Calculated properties

Calculations on the (100) surface of Sr11In7 (Fm-3m) (ending in half a plane of Sr over Sr6In4) with DFT (r2SCAN) yield a work function Φ of 2.61 eV.
With DFT (r2SCAN), we obtain for the (021) face of Fe6Ge5 (C2/m, No. 12) a work function Φ of 4.70 eV.
With DFT (r2SCAN), we obtain for the (211) surface of Pt (Fm-3m) a work function Φ of 5.61 eV. Measurements on Pt (Fm-3m) find a work function of 5.36 eV (approximate value).
Calculations on the (001) face of HfAu2 (I4/mmm, No. 139) (Au-terminated, with Hf beneath) with DFT (r2SCAN) yield a work function Φ of 5.28 eV.
Calculations on the (001) surface of SrPd2Bi2 (P4/nmm) (ending in Sr over Bi) with r2SCAN+rVV10 yield a work function Φ of 2.37 eV.
Calculations on the (0001) face of Ni2P (P-62m, No. 189) (Ni3P2-terminated, with Ni3P beneath) with DFT (r2SCAN) yield a work function Φ of 5.22 eV.
Calculations on the (110) face of BaNd4Os5Si15 (I4, No. 79) with DFT (r2SCAN) yield a work function Φ of 3.64 eV.
Calculations on the (010) surface of Nb3Rh7 (Cmmm) with DFT (r2SCAN) yield a work function Φ of 4.78 eV.
Calculations on a slab cut parallel to the (001) plane of Sc4TiSb5 (~14 Å slab cut parallel to {100} of the cubic parent structure, with La occupying the outermost Sc sites) with v2-sregTM yield a work function Φ of 4.45 eV.
Calculations on the (110) surface of Fe5PtPd3Ni (P4mm) (5.6 Å film) with DFT (PBEsol) yield a work function Φ of 4.81 eV.
Calculations on the (001) face of KIr4Al3As (P4/nmm, No. 129) with r2SCAN+rVV10 yield a work function Φ of 1.80 eV.
With DFT (r2SCAN), we obtain for the (111) face of YGeSi (Cmcm, No. 63) a work function Φ of 3.76 eV.
With DFT (LDA), we obtain for the (10-11) face of CoRu3 (P63/mmc, No. 194) (spin polarisation off) a work function Φ of 4.97 eV.
Calculations on the (100) face of VPd6In (P4/mmm, No. 123) (terminated by 4 Pd, with VPd2In beneath) with DFT (r2SCAN) yield a work function Φ of 4.78 eV.
With DFT (r2SCAN), we obtain for the (100) face of ZrB12 (Fm-3m, No. 225) (terminated by 4 B, with 4 B beneath) a work function Φ of 4.87 eV.
Calculations on the (111) surface of half-Heusler YPdSb (F-43m) (ending in half a plane of Y over Pd) with DFT (r2SCAN) yield a work function Φ of 2.20 eV.